GGA-PBEsol run on ordered NbMo0.5W0.5 (Ama2) finished: unit cell volume = 267.8 Å³, number of atoms in the cell = 16